| formula | space group | functional | remark | result |
|---|---|---|---|---|
| 2H-copper(I) aluminate | P63/mmc | rigid-ion Morse (force field) | - | volume of the conventional unit cell (8 atoms) 78.72 Å³ |
| CoNi2RhAl4 | Imma | DFT-PBEsol | - | volume of the conventional unit cell 386.0 Å³; number of atoms in the cell 32 |
| LaCl2I | R-3m | rVV10 | - | volume of the conventional unit cell (hexagonal axes) 743.5 Å³; number of atoms in the cell 24 |
| nickel sulfarsenide | P213 | DFT-PBE | - | volume of the conventional unit cell (12 atoms) 185.5 Å³ |
| O2NbF6 | Immm | r²SCAN+rVV10 | - | volume of the conventional unit cell (Z = 4) 545.8 Å³ |
| NbBaNO2 | P4mm | DFT-HSE06 | - | volume of the conventional unit cell (5 atoms) 73.29 Å³ |
| Sc2GaInN4 | P-42m | DFT-r2SCAN | - | volume of the conventional unit cell 111.9 Å³; number of atoms in the cell 8; volume per atom 13.99 Å³ |
| CaSc2TiO6 | R-3 | r²SCAN+rVV10 | - | volume of the conventional unit cell (hexagonal axes, 30 atoms) 391.1 Å³; volume per atom 13.04 Å³ |
| BrF5 | Cmc21 | rev-vdW-DF2 | doubtful: two programs disagree under rev-vdW-DF2 | volume of the conventional unit cell (24 atoms) 373.6 Å³ |
| Cd2SSe | Cm | PET-MAD-S 1.6 (machine-learned potential) | - | volume of the conventional unit cell (24 atoms) 648.5 Å³ |
| MoMgN2 | P63/mmc | DFT-HSE06 | - | volume of the conventional unit cell (8 atoms) 76.00 Å³ |
| Fr2PIBr4 | I4mm | DFT-r2SCAN | - | volume of the conventional unit cell (Z = 2) 685.2 Å³ |